{"compound": "monoclinic calcium cobalt iron oxide (Ca6Co3FeO12)", "space_group": "C2, No. 5", "method": "r2SCAN+U and HSE06", "frequency ω of the strongest infrared-active mode [cm⁻¹]": 328, "absolute infrared intensity of the most intense band [km/mol]": 3038, "summed IR intensity ΣI_IR [km/mol]": 14769, "maximum polar-mode LO frequency ωLO [cm⁻¹]": 676}
{"compound": "Cs2S2", "space_group": "Immm", "method": "r2SCAN+rVV10 and r2SCAN", "frequency ω of the strongest infrared-active mode [cm⁻¹]": 127, "absolute infrared intensity of the most intense band [km/mol]": 119, "summed IR intensity ΣI_IR [km/mol]": 322, "maximum polar-mode LO frequency ωLO [cm⁻¹]": 170}
{"compound": "tetragonal sodium iridium oxide (Na4IrO4)", "space_group": "I4/m, No. 87", "method": "r2SCAN and HSE06", "frequency ω of the strongest infrared-active mode [cm⁻¹]": 580, "absolute infrared intensity of the most intense band [km/mol]": 2266, "summed IR intensity ΣI_IR [km/mol]": 3806, "maximum polar-mode LO frequency ωLO [cm⁻¹]": 697}
{"compound": "trigonal strontium magnesium arsenide (SrMg2As2)", "space_group": "P-3m1, No. 164", "method": "r2SCAN+rVV10 and r2SCAN", "frequency ω of the strongest infrared-active mode [cm⁻¹]": 252, "absolute infrared intensity of the most intense band [km/mol]": 894, "summed IR intensity ΣI_IR [km/mol]": 1561, "maximum polar-mode LO frequency ωLO [cm⁻¹]": 304}
{"compound": "Ca4TiSn3Si4O20", "space_group": "P-1", "method": "DFT (r2SCAN)", "frequency ω of the strongest infrared-active mode [cm⁻¹]": 841, "absolute infrared intensity of the most intense band [km/mol]": 2905, "summed IR intensity ΣI_IR [km/mol]": 27051, "maximum polar-mode LO frequency ωLO [cm⁻¹]": 1013}
{"compound": "cadmium thiogallate (CdGa2S4)", "method": "DFT (r2SCAN)", "frequency ω of the strongest infrared-active mode [cm⁻¹]": 318, "absolute infrared intensity of the most intense band [km/mol]": 1071, "summed IR intensity ΣI_IR [km/mol]": 2179, "maximum polar-mode LO frequency ωLO [cm⁻¹]": 390}
{"compound": "BaCr2(P2O7)2", "space_group": "P-1", "method": "r2SCAN+U and HSE06", "frequency ω of the strongest infrared-active mode [cm⁻¹]": 1073, "absolute infrared intensity of the most intense band [km/mol]": 2371, "summed IR intensity ΣI_IR [km/mol]": 17751, "maximum polar-mode LO frequency ωLO [cm⁻¹]": 1291}
{"compound": "monoclinic Bi3Se5O14F", "space_group": "P2_1, No. 4", "method": "DFT (r2SCAN)", "frequency ω of the strongest infrared-active mode [cm⁻¹]": 622, "absolute infrared intensity of the most intense band [km/mol]": 1683, "summed IR intensity ΣI_IR [km/mol]": 18234, "maximum polar-mode LO frequency ωLO [cm⁻¹]": 868}
{"compound": "rhombohedral Mn5MgO7F", "space_group": "R3m, No. 160", "method": "r2SCAN+U and HSE06", "frequency ω of the strongest infrared-active mode [cm⁻¹]": 501, "absolute infrared intensity of the most intense band [km/mol]": 2366, "summed IR intensity ΣI_IR [km/mol]": 8455, "maximum polar-mode LO frequency ωLO [cm⁻¹]": 663}
{"compound": "trigonal dysprosium aluminum chloride (DyAl3Cl12)", "space_group": "P3_112, No. 151", "method": "r2SCAN+rVV10 and r2SCAN", "frequency ω of the strongest infrared-active mode [cm⁻¹]": 578, "absolute infrared intensity of the most intense band [km/mol]": 476, "summed IR intensity ΣI_IR [km/mol]": 2935, "maximum polar-mode LO frequency ωLO [cm⁻¹]": 590}
{"compound": "monoclinic lithium praseodymium oxide (LiPrO2)", "space_group": "P2_1/c, No. 14", "method": "DFT (r2SCAN)", "frequency ω of the strongest infrared-active mode [cm⁻¹]": 266, "absolute infrared intensity of the most intense band [km/mol]": 626, "summed IR intensity ΣI_IR [km/mol]": 3027, "maximum polar-mode LO frequency ωLO [cm⁻¹]": 667}
{"compound": "triclinic indium selenide (InSe3)", "space_group": "P1, No. 1", "method": "r2SCAN+rVV10 and r2SCAN", "frequency ω of the strongest infrared-active mode [cm⁻¹]": 209, "absolute infrared intensity of the most intense band [km/mol]": 94.1, "summed IR intensity ΣI_IR [km/mol]": 435, "maximum polar-mode LO frequency ωLO [cm⁻¹]": 251}
{"compound": "orthorhombic CaBi2O7B2", "space_group": "Pnma, No. 62", "method": "r2SCAN+rVV10 and r2SCAN", "frequency ω of the strongest infrared-active mode [cm⁻¹]": 1352, "absolute infrared intensity of the most intense band [km/mol]": 1957, "summed IR intensity ΣI_IR [km/mol]": 10430, "maximum polar-mode LO frequency ωLO [cm⁻¹]": 1443}
{"compound": "trigonal palladium tin fluoride (PdSnF6)", "space_group": "P-31c, No. 163", "method": "r2SCAN and HSE06", "frequency ω of the strongest infrared-active mode [cm⁻¹]": 531, "absolute infrared intensity of the most intense band [km/mol]": 579, "summed IR intensity ΣI_IR [km/mol]": 1956, "maximum polar-mode LO frequency ωLO [cm⁻¹]": 626}
{"compound": "triclinic SnAg2BaTeSe3", "space_group": "P1, No. 1", "method": "r2SCAN+rVV10 and r2SCAN", "frequency ω of the strongest infrared-active mode [cm⁻¹]": 234, "absolute infrared intensity of the most intense band [km/mol]": 144, "summed IR intensity ΣI_IR [km/mol]": 1035, "maximum polar-mode LO frequency ωLO [cm⁻¹]": 245}
{"compound": "orthorhombic YAsS3", "space_group": "Ama2, No. 40", "method": "r2SCAN+rVV10 and r2SCAN", "frequency ω of the strongest infrared-active mode [cm⁻¹]": 285, "absolute infrared intensity of the most intense band [km/mol]": 548, "summed IR intensity ΣI_IR [km/mol]": 2020, "maximum polar-mode LO frequency ωLO [cm⁻¹]": 374}
{"compound": "monoclinic Cr2CuCaBa2F14", "space_group": "C2/c, No. 15", "method": "r2SCAN+U and HSE06", "frequency ω of the strongest infrared-active mode [cm⁻¹]": 510, "absolute infrared intensity of the most intense band [km/mol]": 817, "summed IR intensity ΣI_IR [km/mol]": 5145, "maximum polar-mode LO frequency ωLO [cm⁻¹]": 626}
{"compound": "Sr2LaSbO6", "space_group": "P21/c", "method": "DFT (r2SCAN)", "frequency ω of the strongest infrared-active mode [cm⁻¹]": 352, "absolute infrared intensity of the most intense band [km/mol]": 961, "summed IR intensity ΣI_IR [km/mol]": 8014, "maximum polar-mode LO frequency ωLO [cm⁻¹]": 680}
{"compound": "monoclinic CuFe2P4O14", "space_group": "P2_1/c, No. 14", "method": "r2SCAN+U and HSE06", "frequency ω of the strongest infrared-active mode [cm⁻¹]": 1124, "absolute infrared intensity of the most intense band [km/mol]": 3667, "summed IR intensity ΣI_IR [km/mol]": 20576, "maximum polar-mode LO frequency ωLO [cm⁻¹]": 1309}
{"compound": "tetragonal lithium strontium nitride (LiSrN)", "space_group": "P4_2/mmc, No. 131", "method": "DFT (r2SCAN)", "frequency ω of the strongest infrared-active mode [cm⁻¹]": 259, "absolute infrared intensity of the most intense band [km/mol]": 472, "summed IR intensity ΣI_IR [km/mol]": 2107, "maximum polar-mode LO frequency ωLO [cm⁻¹]": 647}
{"compound": "CdAs2", "space_group": "I4122", "method": "r2SCAN+rVV10 and r2SCAN", "frequency ω of the strongest infrared-active mode [cm⁻¹]": 192, "absolute infrared intensity of the most intense band [km/mol]": 124, "summed IR intensity ΣI_IR [km/mol]": 335, "maximum polar-mode LO frequency ωLO [cm⁻¹]": 246}
{"compound": "monoclinic CuAs2O6", "space_group": "C2/m, No. 12", "method": "r2SCAN and HSE06", "frequency ω of the strongest infrared-active mode [cm⁻¹]": 549, "absolute infrared intensity of the most intense band [km/mol]": 1735, "summed IR intensity ΣI_IR [km/mol]": 6250, "maximum polar-mode LO frequency ωLO [cm⁻¹]": 781}
{"compound": "ZnNiCr4S8", "space_group": "F-43m", "method": "r2SCAN and HSE06", "frequency ω of the strongest infrared-active mode [cm⁻¹]": 315, "absolute infrared intensity of the most intense band [km/mol]": 2236, "summed IR intensity ΣI_IR [km/mol]": 4177, "maximum polar-mode LO frequency ωLO [cm⁻¹]": 388}
{"compound": "tetragonal Cu2Sr2TeSeF2", "space_group": "P4mm, No. 99", "method": "DFT (r2SCAN)", "frequency ω of the strongest infrared-active mode [cm⁻¹]": 281, "absolute infrared intensity of the most intense band [km/mol]": 652, "summed IR intensity ΣI_IR [km/mol]": 1853, "maximum polar-mode LO frequency ωLO [cm⁻¹]": 367}